## Cu7Ge (Fm-3m), neutral Ge vacancy, 32-atom cell
r2SCAN+SOC results
density of states within about 0.4 eV of the Fermi level: 0.307 states/eV per atom

## monoclinic La$_{4}$Ti$_{3}$O$_{8}$S$_{4}$ (C2, monoclinic)
r²SCAN results
calculated band gap: 1.57 eV

## amorphous Sb16Te64Se20
r2SCAN+rVV10 results
remark: a learned potential made the glass; its conductivities tend to be high
Cahill-Pohl minimum thermal conductivity at 300 K: 0.23 W/(m K)
Cahill-Pohl minimum thermal conductivity at high temperature: 0.23 W/(m K)
longitudinal speed of sound: 2.17 km/s
transverse speed of sound: 1.15 km/s

## K2Mg2S3 (C2/c)
r2SCAN+rVV10 results
volume: 25.2 Å³ per atom

## tetragonal Ca$_{4}$BiTe$_{2}$Br (I4/mmm, tetragonal)
GGA-PBEsol results
lowest optical phonon at the zone centre (negative if imaginary): 48.70 cm⁻¹

## triclinic C$_{33}$H$_{34}$BLiN$_{2}$O$_{6}$ (P1, triclinic)
r2SCAN+rVV10 results
field gradient Vzz (Li): -0.065 ×10²¹ V/m²
field gradient's asymmetry (Li): 0.83
quadrupole coupling size (Li): 0.063 MHz
highest NQR line (Li): 0.035 MHz
field gradient Vzz (B): -1.36 ×10²¹ V/m²
field gradient's asymmetry (B): 0.34

## Hf3Ga (Pm-3n)
r²SCAN results
volume: 20.0 Å³ per atom

## tetragonal La$_{2}$ScIr$_{4}$Si$_{3}$ (P$\bar{4}$m2, tetragonal)
r²SCAN results
wavelength (dip in reflectance): 640 nm
reflectance (dip in reflectance): 40 %

## orthorhombic K$_{2}$Ag$_{2}$GeSe$_{4}$ (Fddd, orthorhombic)
r2SCAN+rVV10 results
electrons per atom (filled shells, K 3p): 6.0
band centre from the valence band top (filled shells, K 3p): -13.54 eV
electrons per atom (filled shells, Ag 4d): 9.8
band centre from the valence band top (filled shells, Ag 4d): -3.37 eV
electrons per atom (filled shells, Ge 4s): 1.3
band centre from the valence band top (filled shells, Ge 4s): -9.32 eV

## monoclinic Li$_{2}$Ti$_{6}$O$_{13}$ (C2/m, monoclinic), titanium antisite on the lithium site, at the chemical potential limit most favorable to the defect
r2SCAN with HSE06 band edges results
formation energy with Fermi level at valence band top (charge +3): -8.37 eV
formation energy with Fermi level at valence band top (charge +2): -6.08 eV

## tetragonal Ca$_{2}$AuZn$_{4}$Ga$_{3}$ (P$\bar{4}$m2, tetragonal)
r²SCAN results
calculated band gap: 0.00 eV

## trigonal Ni$_{2}$Sn$_{3}$ (P$\bar{3}$m1, trigonal)
HSE results
calculated band gap: 0.00 eV

## orthorhombic PdPt$_{14}$Sn (Amm2, orthorhombic)
r²SCAN results
resistivity times mean free path along worst axis: 17.5 ×10⁻¹⁶ Ω m²

## C8H9BO5 (P-1)
r2SCAN+SOC results
valence spin splitting: 0.00 meV
valence spin splitting coefficient α: 0.00 eV Å
conduction spin splitting: 0.00 meV
conduction spin splitting coefficient α: 0.00 eV Å

## monoclinic In$_{5}$Se$_{6}$ (C2/m, monoclinic)
r2SCAN+rVV10 results
bulk modulus: 51 GPa

## K2Co2PtO6 (C2/m)
r2SCAN+U shifted to the HSE06 gap results
onset of direct absorption at 1 per μm: 4.07 eV
calculated onset above band gap: 0.14 eV
onset of direct absorption at 10 per μm: 4.21 eV
direct absorption at 589 nm: 0.00 per μm
efficiency of an ideal solar cell 0.5 μm thick by direct absorption: 0.0 %

## orthorhombic Li$_{5}$CeTe$_{4}$ (Immm, orthorhombic)
r2SCAN+rVV10 shifted to the HSE06 gap results
refractive index at 589 nm (along a): 2.45
refractive index at 589 nm (along b): 2.47
refractive index at 589 nm (along c): 2.32

## hexagonal Nb$_{2}$CoAl$_{3}$ (P6$_{3}$/mmc, hexagonal)
r²SCAN results
bulk modulus: 163 GPa

## tetragonal Zr$_{3}$GeO$_{8}$(101)/cubic CdTe(110)
r2SCAN+rVV10 results
work of separation: 0.71 J/m²
shortest distance across: 2.21 Å

## trigonal HfGe$_{2}$N$_{4}$ (P$\bar{3}$m1, trigonal)
r²SCAN results
density: 7.42 g/cm³
energy above competing phases: 68 meV/atom
cohesive energy: 5.42 eV/atom

## tetragonal SnO$_{2}$(100)/trigonal BaMg$_{2}$Bi$_{2}$(10$\bar{1}$1)
r2SCAN+rVV10 with HSE06 band edges results
valence offset (film less substrate): -3.86 eV
conduction offset (film less substrate): -1.58 eV

## monolayer MoSeS stacked on monolayer SnSe$_{2}$
r2SCAN+rVV10 results
binding energy: 15.08 meV/Å²
spacing: 3.388 Å
interface dipole: 0.061 eV

## monoclinic La$_{2}$MoO$_{6}$ (P2$_{1}$/c, monoclinic)
r²SCAN results
electrons per atom (filled shells, O 2p): 4.7
band centre from the valence band top (filled shells, O 2p): -1.86 eV

## rhombohedral NaCd$_{4}$P$_{3}$ (R$\bar{3}$m, rhombohedral), (0001) surface
r2SCAN+rVV10 results
remark: may be polar
surface energy: 0.61 J/m²